* AlSiSb [P-3m1]: BLYP average volume per atom 28.5 Å³ per atom
* V2Ni2SrO8 [I41cd]: r2SCAN+U ρ 4.67 g/cm^3, energy relative to competing phases -8 meV per atom
* Ga2BaGeO6 [C2/c]: DFT (r2SCAN) energy separation between the two highest valence bands 0.00 eV
* VUKO6 [P21/c]: DFT (r2SCAN) electron effective mass for density of states calculations 7.9 m0, Nc at 300 K 5.5e+20 cm⁻³, energy separation to the next conduction band 0.00 eV, effective mass (holes) 5.4 m0, hole DOS effective mass 6.1 m0, NV (300 K) 3.8e+20 cm⁻³